Calculated properties

Calculations on AuPd2Tl [P4_2/mmc, No. 131] with LDA (remark: doubtful: it includes the strain energy of another functional's geometry) yield an E_f of -0.13 eV atom⁻¹.
With r2SCAN, we obtain for B4CSc3 [C2/m, No. 12] an E_f of -0.80 eV atom⁻¹.
With r2SCAN, we obtain for AcHoO3 [Pnma, No. 62] an E_f of -3.79 eV atom⁻¹.
With r2SCAN, we obtain for La6CoIrSn2 [C2/m] an E_f of -0.59 eV atom⁻¹.
With r2SCAN+rVV10, we obtain for Zn2GeAs2I2 [P-4m2] an E_f of -0.39 eV atom⁻¹.
Calculations on VHSe2 [P63/mmc] with r2SCAN+rVV10 yield an E_f of -0.62 eV atom⁻¹.
With r2SCAN+rVV10, we obtain for CsNdTe3Zn [Cmcm, No. 63] an E_f of -1.31 eV atom⁻¹.
Calculations on CHgN2 [R-3m, No. 166] with r2SCAN yield an E_f of 0.46 eV atom⁻¹. As measured, CHgN2 (phase not stated) has a formation enthalpy of 276 kJ/mol (298 K).
With r2SCAN+rVV10, we obtain for ordered Rb0.375K0.625Cl [R-3m, No. 166] an E_f of -2.28 eV atom⁻¹.
With HSE06, we obtain for Ag3SCl2 [Immm] (remark: doubtful: it includes the strain energy of another functional's geometry) an E_f of -0.29 eV atom⁻¹.
Calculations on As6Ga5In [P3m1, No. 156] with BLYP+D3 (remark: doubtful: it includes the strain energy of another functional's geometry) yield an E_f of -0.39 eV atom⁻¹.
With r2SCAN, we obtain for Al7Au12La2 [P-6, No. 174] an E_f of -0.57 eV atom⁻¹.